Crystal, Space group, Method, Result
orthorhombic ZrHfSi₂Se₈, "C222, no. 21", r2SCAN, conventional cell volume 634.4 Å³; number of atoms in the cell 24
rhombohedral TiNaS₂, "R-3m, no. 166", MACE-MPA-0 (machine-learned potential), conventional cell volume (hexagonal axes) 220.1 Å³; number of formula units Z 3; volume per atom 18.34 Å³
Na2ZnIn2S5, C2/m, r2SCAN+rVV10, conventional cell volume (20 atoms) 392.8 Å³
monoclinic PuMnPb₂O₆, "C2/m, no. 12", r2SCAN+U, conventional cell volume (Z = 2) 285.8 Å³; volume per atom 14.29 Å³
cubic PdRuAs, "F-43m, no. 216", r2SCAN, conventional cell volume 189.7 Å³; number of formula units Z 4
rock-salt ZrN, Fm-3m, r2SCAN, conventional cell volume (8 atoms) 96.48 Å³; volume per atom 12.06 Å³
tetragonal HfTi₃CN₃, "P4/mmm, no. 123", r2SCAN, conventional cell volume (8 atoms) 82.23 Å³
Mn2TiV3(PO4)6, P1, r2SCAN+U, conventional cell volume 441.7 Å³; number of atoms in the cell 36